DFT results

MgFePdPt (Pmmm), 2 + 2 superlattice
functional: DFT (PBEsol)
N(E) within ~0.4 eV of E_F: 0.673 states/eV per atom
spin polarization near E_F: -60.71 %
max. atomic spin moment m_s: 3.078 Bohr magnetons
element-resolved orbital moment for the most magnetic element: 0.056 Bohr magnetons

orthorhombic Mn5FeC2 (#31)
functional: MS0
N(E) within ~0.4 eV of E_F: 1.053 states/eV per atom

rhombohedral CaGeTe2O8 (#166)
functional: DFT-LDA
N(E) within ~0.4 eV of E_F: 0.224 states/eV per atom

Ni4AgAl5 (P4/mmm)
functional: r²SCAN+rVV10
N(E) within ~0.4 eV of E_F: 0.344 states/eV per atom

BaSi2 (P6/mmm), Cs substituting for Ba, 4.17% Cs
functional: DFT (r2SCAN)
N(E) within ~0.4 eV of E_F: 0.501 states/eV per atom

orthorhombic ditungsten carbide
functional: hybrid DFT (HSE06)
N(E) within ~0.4 eV of E_F: 0.382 states/eV per atom

tetragonal CoNi3Ge2 (#99)
functional: rSCAN
N(E) within ~0.4 eV of E_F: 0.741 states/eV per atom

SrMgZnGa2 (I-4m2), Li substituting for Ga, 1 in 10
functional: DFT (PBEsol)
N(E) within ~0.4 eV of E_F: 0.463 states/eV per atom

V6Cr2Mo3In (Immm), at 12 GPa
functional: DFT-LDA
N(E) within ~0.4 eV of E_F: 0.789 states/eV per atom

tetragonal LiFe2B2 (#139), lattice fixed to that of MgFe2B2
functional: DFT-LDA
N(E) within ~0.4 eV of E_F: 0.564 states/eV per atom
max. atomic spin moment m_s: 1.470 Bohr magnetons
magnetocrystalline anisotropy K per atom (K > 0 for an easy axis): 0.092 meV per atom
magnetocrystalline anisotropy energy density (positive for an easy axis): 1.552 MJ/m³
element-resolved orbital moment for the most magnetic element: 0.049 Bohr magnetons

monoclinic Mg3Pb3Cu4In4 (#12), C2/m site ordering, fraction of unlike pairs = 100%
functional: optPBE-vdW
N(E) within ~0.4 eV of E_F: 0.358 states/eV per atom

hexagonal ZrFe6P4 (#187)
functional: hybrid DFT (HSE06)
N(E) within ~0.4 eV of E_F: 0.292 states/eV per atom